We ran r2SCAN meta-GGA on Zr6CrBi2 [P-62m] and found that its total DOS at the Fermi energy calculated with SOC is 0.66 per eV per atom.
We ran r2SCAN meta-GGA on tetragonal Au2ZrSn [#139] and found that its total DOS at the Fermi energy calculated with SOC is 0.41 per eV per atom.
We ran r2SCAN meta-GGA on orthorhombic DyAuAl [#62] and found that its total DOS at the Fermi energy calculated with SOC is 0.51 per eV per atom.
We ran r2SCAN meta-GGA on orthorhombic Pt2HfGe [#63] and found that its total DOS at the Fermi energy calculated with SOC is 0.41 per eV per atom.